DFT results

* trigonal Ce1 N2 Na2 (P-3m1): r²SCAN+rVV10 in-plane electron effective mass m*ab 15 m0, effective mass of electrons along the crystallographic c axis 8.5 m0
* amorphous As12Se88: r²SCAN+rVV10 (remark: a learned potential made the glass; this method failed its lab check; its conductivities tend to be low) Allen-Feldman thermal conductivity at 300 K 0.137 W/(m K), Dth at 300 K 0.107 mm²/s
* amorphous Nb0.8Hf0.2O1.75N0.44/GaN stack: r²SCAN with hybrid band edges (remark: a learned potential made the glass) Ev(GaN) - Ev(Nb0.8Hf0.2O1.75N0.44) 0.014 eV
* tetragonal Au4 In3 Mn1 (I4/mmm): r2SCAN meta-GGA calculated band gap Eg 0.00 eV
* TaRh2Pt3 (Fddd): r2SCAN meta-GGA intraband plasma frequency 3.50 eV, r.m.s. Fermi speed 2.88 ×10⁵ m/s, resistivity–mean free path product (ρλ) 13.5 ×10⁻¹⁶ Ω m², minimum plasma frequency 2.97 eV, max. plasma freq. 4.26 eV, ρλ along the most favorable axis 10.5 ×10⁻¹⁶ Ω m²
* monoclinic N2 S1 Te2 Y4 (C2/m): r2SCAN meta-GGA E_hull 37 meV/atom, energy of cohesion 5.65 eV/atom, density 5.31 g/cm^3, formation energy with SOC -1.920 eV/atom
* triclinic C20H40CoN4O12 (P-1): r²SCAN+rVV10 E_hull 126 meV/atom, energy of cohesion 4.44 eV/atom, density 1.47 g/cm^3
* tetragonal ordered LuW0.5Mo0.5 (P4mm), -3% biaxial strain in (100), no Poisson relaxation: r2SCAN meta-GGA D(E) averaged from about 0.2 eV below to about 0.2 eV above EF 0.716 states/eV per atom, Fermi-surface average of vF 3.754 10⁵ m/s, mean in-plane stress (negative in compression) -7.728 GPa
* orthorhombic B4 Nb3 Ti3 (Amm2): r2SCAN meta-GGA average partial charge on titanium by Bader partitioning 1.13 e, average partial charge on niobium by Bader partitioning 0.78 e, average partial charge on boron by Bader partitioning -1.44 e
* triclinic K1 Na2 O9 P3 (P-1), at a temperature of 300 K: r2SCAN meta-GGA phonon frequency below which 50% of the heat is carried 45 cm-1, phonon frequency below which 90% of the heat is carried 130 cm-1
* trigonal F6 Li1 Pt1 Rb1 (P312): r2SCAN meta-GGA (remark: doubtful: two programs disagree under PBEsol) CBM effective mass 7.58 m0
* Fm-3m LaSe (100)/I41/amd Sn (100), coincidence cell 2: r²SCAN+rVV10 W_sep 1.42 J m-2, shortest interatomic distance across the interface 3.32 Å, Φ(LaSe) − Φ(Sn) -1.81 eV
* NbNi2Se3 (P21/m): r²SCAN+rVV10 absorption cross section per unit volume of a small sphere in water from 400 to 700 nm 11 μm²/μm³, absorption cross section per unit volume of a small sphere in water from 700 to 1350 nm 5.1 μm²/μm³
* AuCN (P6mm): r²SCAN and r²SCAN+rVV10 ε(0) 6.8
* tetragonal Al3 Au4 Mg1 Sr2 (P-4m2), (001) slab, Sr termination above Au: r2SCAN meta-GGA work function Φ 2.06 eV
* orthorhombic Au5 S4 Sb1 (Pbcm): r²SCAN+rVV10 V/N 23.8 Å3/atom